[DFT-r2SCAN] La4NiPt3 in Pmm2, No. 25: cell volume per atom = 25 Å³ per atom
[DFT-r2SCAN] MoIr5Pt3 in R-3m: cell volume per atom = 15 Å³ per atom
[HSEsol] Cs12PbHg11Sb12Se36 in Cm, No. 8: cell volume per atom = 32 Å³ per atom
[MS0] CaAg2GeS4 in I222, -0.75% uniaxial strain along [100]: cell volume per atom = 23 Å³ per atom
[DFT-r2SCAN] ScNbSi in I4/mmm, No. 139: cell volume per atom = 18 Å³ per atom
[DFT-r2SCAN] Rh2Al5 in Ibam: cell volume per atom = 15 Å³ per atom
[DFT-r2SCAN] Ca2MgPt3Al4 in P-4m2, No. 115: cell volume per atom = 19 Å³ per atom
[DFT-r2SCAN] Ti4MoCo in P3m1, No. 156: cell volume per atom = 15 Å³ per atom